{"formula": "ZnCuAl4O8", "sg": "F-43m", "case": "at 8 GPa", "xc": "r2SCAN", "net magnetic moment [μB/atom]": 0.07}
{"formula": "Ag4Cl2F3", "sg": "C2/c", "xc": "r2SCAN", "net magnetic moment [μB/atom]": 0.00}
{"formula": "Zn2PBr", "sg": "I-42d", "xc": "r2SCAN", "net magnetic moment [μB/atom]": 0.00}
{"formula": "Na2Co(SO4)2·4H2O", "sg": "P21/c", "xc": "r²SCAN+U", "net magnetic moment [μB/atom]": 0.12}
{"formula": "MnTiF6", "sg": "R-3", "xc": "MVS", "net magnetic moment [μB/atom]": 0.62}
{"formula": "Ca2ScUO6", "sg": "P21/c", "xc": "r²SCAN+U", "net magnetic moment [μB/atom]": 0.10}
{"formula": "Hf2TiO6", "sg": "C2/c", "xc": "r2SCAN", "net magnetic moment [μB/atom]": 0.00}
{"formula": "V6WO12", "sg": "R-3", "xc": "r2SCAN", "net magnetic moment [μB/atom]": 0.00}